Calculated properties

At the r2SCAN level, MnPt5 (Cmmm) shows a total spin moment per formula unit of 5.22 μB. At the LDA level, chalcopyrite lithium aluminum telluride shows a total spin moment per formula unit of 0.00 μB.